DFT results

DFT-PBEsol run on Fe2SnSi (space group P-6m2) (remark: another spin order may be lower) finished: magnetic moment = 2.82 μB/formula unit
PBE+U run on CrFKO2 (space group P21/m, No. 11) (remark: another spin order may be lower) finished: net moment per formula unit = 2.0 μB
DFT-r2SCAN run on YMgSn (space group Pnma) finished: magnetic moment = 0.58 μB per formula unit
DFT-r2SCAN run on CuF4Li (space group I4/mcm, No. 140) finished: magnetic moment per formula unit = 0.00 μB
DFT-r2SCAN run on CuIrO2 (space group R-3m, No. 166) finished: magnetic moment = 0.00 μB per formula unit
DFT-r2SCAN run on half-Heusler AuMnSn finished: total magnetic moment per formula unit = 4.21 μB
DFT-HSE06 run on MnO8Sb2Sn (space group Cmmm, No. 65) (remark: not the ground state) finished: total spin moment = 5.00 μB/formula unit
DFT-r2SCAN run on Ge2NiPr (space group Cmcm, No. 63) (remark: 4f moments left out) finished: net moment = 0.00 μB per formula unit